Calculated properties

Formula & Space group & Case & Method & Result \\
\hline
Y4SbS2 & Cmcm & - & DFT (r2SCAN) & S quadrupolar coupling constant C$_Q$ (absolute value) 2.69 MHz; highest ν$_{NQR}$(S) 1.50 MHz \\
Au$_3$Zn$_2$In$_2$ & C2/m, monoclinic & - & DFT (r2SCAN) & real part of the relative permittivity at 633 nm -19; absorptive part ε$_2$ of the complex permittivity for 633 nm light 17 \\
niobium tetratelluride (NbTe$_4$) & P4/mcc, tetragonal & +1.5% biaxial strain in the (100) plane, other dimensions held & PBEsol+DMFT & long-time d-shell moment in the paramagnet (maximum over sites) 0.103 μB; maximum equal-time d-shell moment 1.746 μB; quasiparticle mass renormalisation 1.068 \\
silver gallate (AgGaO$_2$) & R3m, rhombohedral & - & DFT (r2SCAN) & n (E ⊥ c) 2.337; n (E ∥ c) 2.413 \\
Mg$_6$AgGa$_3$ & P2$_1$/m, monoclinic & - & DFT (r2SCAN) & Ag-site V$_{zz}$ 2.84 ×10²¹ V/m²; asymmetry parameter of the electric field gradient at Ag 0.18 \\
niobium monoarsenide (NbAs) & I4$_1$md, tetragonal & - & DFT (r2SCAN) & niobium 4d occupation number per atom 4.3; barycentre of the filled part of the Nb 4d band referenced to the Fermi energy -2.65 eV; arsenic 4s occupation number per atom 1.5; barycentre of the filled part of the As 4s band referenced to the Fermi energy -11.70 eV; arsenic 4p occupation number per atom 3.5; barycentre of the filled part of the As 4p band referenced to the Fermi energy -3.86 eV \\
La$_3$CoO$_6$ & Cmc2$_1$, orthorhombic & - & r2SCAN+U & bulk modulus B$_0$ 117 GPa \\
Ni$_5$Al$_3$ & Cmmm, orthorhombic & - & DFT (PBEsol) & Debye temperature from elastic wave velocities 515.2 K \\
AgGa2AsSe2 & I-4m2 & - & hybrid DFT (HSE06) & mean atomic volume 24.4 Å3/atom \\
Sr2HfPtO6 & Fm-3m & - & hybrid DFT (HSE06) & formation energy per atom -2.58 eV/atom \\
CaZr$_2$TeO$_8$ & Cmmm, orthorhombic & - & hybrid DFT (HSE06) & theoretical E$_g$^dir 4.33 eV; theoretical fundamental gap including spin–orbit effects 3.95 eV; theoretical minimum direct band gap with spin-orbit coupling 4.33 eV \\
Pd$_2$Se$_3$ & C2/m, monoclinic & - & DFT (r2SCAN) & orbital-resolved DOS at E$_F$ for Pd 4d (eV⁻¹ per Pd atom) 0.28; orbital-resolved DOS at E$_F$ for Se 4p (eV⁻¹ per Se atom) 0.32 \\